{"formula": "ilmenite CoTiO3(0001) surface", "case": "on: cation", "xc": "r2SCAN+U", "ΔE_ads(CO) at a metal/metalloid cation site [eV]": -0.87, "ΔE_ads(H2O) at a metal/metalloid cation site [eV]": -0.94, "relative energy of adsorption ΔE_ad(CO) − ΔE_ad(H2O) at a surface metal or metalloid ion [eV]": 0.07}